Computed values

With r2SCAN+rVV10, we obtain for a tetragonal Ba2ZnN2(101)/triclinic Fe3Al2Si3(001) stack a work of separation W_sep of 2.30 J/m2, a minimum interfacial distance of 1.78 Å and an interface dipole of -4.00 eV.
Calculations on a disordered solid solution of HfSe1.125S1.875 (space group P2_1/m, #11) with r2SCAN+rVV10 yield a formation enthalpy of -1.30 eV per atom.
With r²SCAN, we obtain for Ba2 Cu1 O6 Te1 (space group I4/mmm, #139) (at 600 kelvin) a κ_ph of 1.9 W/mK, a lattice thermal conductivity without isotope scattering of 1.9 W/mK, a κ_L at 100 nm grain size of 1.7 W/mK, a lattice thermal diffusivity α_L of 0.67 mm²/s, a volumetric heat capacity at constant volume of 2.88 MJ/(m³ K) and an anharmonic phonon line width in % of frequency (heat-capacity-weighted average) of 7.3.
With r²SCAN, we obtain for Al3 La2 Pd2 (space group C2/m, #12) a product of resistivity and electron mean free path along the least favourable axis of 20.7 ×10⁻¹⁶ Ω m².
Calculations on Pt5 Zr1 (space group Cmmm, #65) with GGA-PBEsol yield a lowest zone-centre optic mode frequency (negative when imaginary) of 95.10 cm^-1.
With r²SCAN, we obtain for Bi1 O12 Tm6 (space group R-3, #148) (remark: 4f moments left out) a total magnetic moment per atom of 0.05 Bohr magnetons per atom.
With r²SCAN, we obtain for Au2 Cu3 Ga2 (space group C2/m, #12) a Re ε_r at 633 nm wavelength of -15 and a dielectric loss factor ε″ at 633 nm wavelength of 16.
With r2SCAN+rVV10 shifted to the HSE06 gap, we obtain for As3 Ge3 K2 (space group Pnnm, #58) a calculated onset energy in excess of the band gap E_g of 0.08 eV, an E_onset (direct absorption, α = 10/μm) of 2.40 eV, a direct absorption coefficient at 589 nm of 4.2 per μm and a η_max of an ideal 0.5 μm thick solar cell (direct transitions only) of 23.7 %.